Computed values

ordered GeTe0.75Se0.25 [Pm-3m, no. 221] / MACE-MPA-0 (machine-learned potential) / average volume per atom 26.0 Å³/atom
Li2Th2As3O [P4/nmm, no. 129] / HSE06 / theoretical bandgap 0.00 eV
monoclinic RbTaO3 [C2/m, no. 12], titanium substituting for tantalum, site 4h at 0 0.19 0.5 / HSE06 / charge-state transition level (-2/-1) referenced to the VBM 4.66 eV / charge-state transition level (-2/-1) under the CBM 0.47 eV
In8Al2P8BiSb [Pm, no. 6], -1% biaxial strain in the (010) plane / PET-OMat-S (machine-learned potential) / average volume per atom 27.1 Å³/atom
HfTaTeSSe2 [C2/m, no. 12], -0.8% biaxial strain in the (010) plane / r2SCAN+D3(BJ) / average volume per atom 24.2 Å³/atom
Cu2MgCl4 (copper magnesium chloride) [Aem2, no. 39] / PBEsol (remark: doubtful) / hole effective mass (harmonic mean over directions) 1.573 m₀
La/Y-doped SiO$_{2}$ glass (15 cation % La and 9 cation % Y) / HSE06 (remark: a learned potential made the glass) / theoretical energy gap including band tails 5.875 eV
C6H7NO3S [Pca2_1, no. 29] / r2SCAN+rVV10 / energy above the ground-state hull 183 meV atom⁻¹ / cohesion energy 4.79 eV/atom / mass density 1.56 g/cc